Calculated properties

* AlCoMnV (P4$_{2}$/mmc): DFT-r2SCAN unit-cell volume (Z = 2) 98.56 Å³
* MnCoAlSi (F-43m): MACE-MPA-0 (machine-learned potential) unit-cell volume 178.8 Å³, number of atoms in the cell 16, volume per atom 11.18 Å³